Simulation summary

amorphous Sb21Si15Te64
functional: r2SCAN+rVV10
remark: a learned potential made the glass; its conductivities tend to be high
amorphous limit of thermal conductivity (Cahill–Pohl) at 300 K: 0.23 W m-1 K-1
Cahill minimum lattice thermal conductivity κ_min at high temperature: 0.23 W m-1 K-1
longitudinal elastic wave speed: 2.20 km/s
shear wave speed: 1.18 km/s

amorphous Sb21In20Ge6Se53
functional: r2SCAN+rVV10
remark: a learned potential made the glass; its conductivities tend to be high
amorphous limit of thermal conductivity (Cahill–Pohl) at 300 K: 0.31 W m-1 K-1
Cahill minimum lattice thermal conductivity κ_min at high temperature: 0.32 W m-1 K-1
longitudinal elastic wave speed: 2.61 km/s
shear wave speed: 1.38 km/s

amorphous Al50Si24Zr14Hf12 oxynitride with 9% N
functional: r2SCAN+rVV10
remark: a learned potential made the glass
amorphous limit of thermal conductivity (Cahill–Pohl) at 300 K: 1.1 W m-1 K-1
Cahill minimum lattice thermal conductivity κ_min at high temperature: 1.4 W m-1 K-1
longitudinal elastic wave speed: 6.20 km/s
shear wave speed: 3.36 km/s

amorphous 48.2ZnO–20.5In2O3–31.3SnO2 (mol%)
functional: r2SCAN+rVV10
remark: a learned potential made the glass
amorphous limit of thermal conductivity (Cahill–Pohl) at 300 K: 0.94 W m-1 K-1
Cahill minimum lattice thermal conductivity κ_min at high temperature: 1.1 W m-1 K-1
longitudinal elastic wave speed: 5.18 km/s
shear wave speed: 2.59 km/s

amorphous Si67La19Ti14 oxide
functional: r2SCAN+rVV10
remark: a learned potential made the glass
amorphous limit of thermal conductivity (Cahill–Pohl) at 300 K: 0.88 W m-1 K-1
Cahill minimum lattice thermal conductivity κ_min at high temperature: 0.98 W m-1 K-1
longitudinal elastic wave speed: 4.87 km/s
shear wave speed: 2.74 km/s

amorphous 57.1SiO2–37CaO–5.8La2O3 (mol%)
functional: r2SCAN+rVV10
remark: a learned potential made the glass
amorphous limit of thermal conductivity (Cahill–Pohl) at 300 K: 0.99 W m-1 K-1
Cahill minimum lattice thermal conductivity κ_min at high temperature: 1.1 W m-1 K-1
longitudinal elastic wave speed: 5.62 km/s
shear wave speed: 3.01 km/s

amorphous As39Te33Se28
functional: r2SCAN+rVV10
remark: a learned potential made the glass; its conductivities tend to be high
amorphous limit of thermal conductivity (Cahill–Pohl) at 300 K: 0.26 W m-1 K-1
Cahill minimum lattice thermal conductivity κ_min at high temperature: 0.26 W m-1 K-1
longitudinal elastic wave speed: 2.23 km/s
shear wave speed: 1.20 km/s

amorphous Sb40Se55S5
functional: r2SCAN+rVV10
remark: a learned potential made the glass; its conductivities tend to be high
amorphous limit of thermal conductivity (Cahill–Pohl) at 300 K: 0.26 W m-1 K-1
Cahill minimum lattice thermal conductivity κ_min at high temperature: 0.26 W m-1 K-1
longitudinal elastic wave speed: 2.23 km/s
shear wave speed: 1.17 km/s

amorphous 69.5In2O3–30.5MgO (mol%)
functional: r2SCAN+rVV10
remark: a learned potential made the glass
amorphous limit of thermal conductivity (Cahill–Pohl) at 300 K: 0.92 W m-1 K-1
Cahill minimum lattice thermal conductivity κ_min at high temperature: 1.0 W m-1 K-1
longitudinal elastic wave speed: 5.11 km/s
shear wave speed: 2.56 km/s

amorphous 35.1Al2O3–64.9HfO2 (mol%)
functional: r2SCAN+rVV10
remark: a learned potential made the glass
amorphous limit of thermal conductivity (Cahill–Pohl) at 300 K: 1.1 W m-1 K-1
Cahill minimum lattice thermal conductivity κ_min at high temperature: 1.3 W m-1 K-1
longitudinal elastic wave speed: 5.71 km/s
shear wave speed: 3.01 km/s

amorphous 84.4HfO2–9.2Lu2O3–6.4Al2O3 (mol%)
functional: r2SCAN+rVV10
remark: a learned potential made the glass
amorphous limit of thermal conductivity (Cahill–Pohl) at 300 K: 0.91 W m-1 K-1
Cahill minimum lattice thermal conductivity κ_min at high temperature: 1.0 W m-1 K-1
longitudinal elastic wave speed: 4.70 km/s
shear wave speed: 2.50 km/s

amorphous Sb30Se46Te24
functional: r2SCAN+rVV10
remark: a learned potential made the glass; its conductivities tend to be high
amorphous limit of thermal conductivity (Cahill–Pohl) at 300 K: 0.25 W m-1 K-1
Cahill minimum lattice thermal conductivity κ_min at high temperature: 0.25 W m-1 K-1
longitudinal elastic wave speed: 2.22 km/s
shear wave speed: 1.19 km/s

amorphous As35Te60Se5
functional: r2SCAN+rVV10
remark: a learned potential made the glass; its conductivities tend to be high
amorphous limit of thermal conductivity (Cahill–Pohl) at 300 K: 0.24 W m-1 K-1
Cahill minimum lattice thermal conductivity κ_min at high temperature: 0.24 W m-1 K-1
longitudinal elastic wave speed: 2.17 km/s
shear wave speed: 1.16 km/s

amorphous 74.3ZnO–14.3In2O3–11.4SnO2 (mol%)
functional: r2SCAN+rVV10
remark: a learned potential made the glass
amorphous limit of thermal conductivity (Cahill–Pohl) at 300 K: 0.94 W m-1 K-1
Cahill minimum lattice thermal conductivity κ_min at high temperature: 1.1 W m-1 K-1
longitudinal elastic wave speed: 5.13 km/s
shear wave speed: 2.50 km/s

amorphous Si72Ca28 oxynitride with 17% N
functional: r2SCAN+rVV10
remark: a learned potential made the glass
amorphous limit of thermal conductivity (Cahill–Pohl) at 300 K: 1.1 W m-1 K-1
Cahill minimum lattice thermal conductivity κ_min at high temperature: 1.3 W m-1 K-1
longitudinal elastic wave speed: 6.14 km/s
shear wave speed: 3.42 km/s

amorphous 66.7SiO2–30B2O3–3.3Li2O (mol%)
functional: r2SCAN+rVV10
remark: a learned potential made the glass; the cells have voids
amorphous limit of thermal conductivity (Cahill–Pohl) at 300 K: 0.95 W m-1 K-1
Cahill minimum lattice thermal conductivity κ_min at high temperature: 1.1 W m-1 K-1
longitudinal elastic wave speed: 4.93 km/s
shear wave speed: 2.93 km/s